Simulation summary

According to DFT (r2SCAN), U2CN2 (P-3m1) has a heat of formation of -1.12 eV atom⁻¹.
At the r2SCAN+D4 level, Cd3Se2Br2 (P-4m2) shows a heat of formation of -0.85 eV atom⁻¹.
At the DFT (r2SCAN) level, BaPd2Sb2 (I4/mmm) shows a volume of 25.0 A^3/atom.
At the hybrid DFT (HSE06) level, phosphorus incorporated on the sulfur sublattice in Cs2MnS2 (Ibam) (25% P) (remark: doubtful) shows a calculated largest spacing between adjacent energy levels near the Fermi level of 1.028 eV.
At the DFT (r2SCAN) level, Y3InN (Pm-3m) shows a phonon-limited resistivity at 300 K along the most conductive direction (r2SCAN) of 25.14 μΩ cm, a ratio of the largest to the smallest principal resistivity calculated with r2SCAN of 1, a Ziman resistivity ρe-ph at T = 77 K (r²SCAN) of 3.23 μΩ cm, a temperature coefficient of the phonon-limited resistivity at 300 K in r2SCAN of 0.39 % per K, a Drude momentum relaxation time at T = 300 K calculated with r²SCAN of 19.7 fs and a Drude plasma frequency calculated with r2SCAN of 3.14 eV.
According to DFT (r2SCAN), CaIn3 (Pm-3m) has a phonon-limited resistivity at 300 K along the most conductive direction (r2SCAN) of 11.66 μΩ cm, a ratio of the largest to the smallest principal resistivity calculated with r2SCAN of 1, a Ziman resistivity ρe-ph at T = 77 K (r²SCAN) of 2.50 μΩ cm, a temperature coefficient of the phonon-limited resistivity at 300 K in r2SCAN of 0.34 % per K, a Drude momentum relaxation time at T = 300 K calculated with r²SCAN of 7.8 fs and a Drude plasma frequency calculated with r2SCAN of 7.35 eV.
According to r2SCAN+rVV10, Ba4AcSbTe4 (I4/mmm) has a volume of 42.1 A^3/atom.
According to PBE+D3(BJ), a sheet of MoReS4 (Pmmn) (4 layers) has a cleavage energy of 0.61 J/m².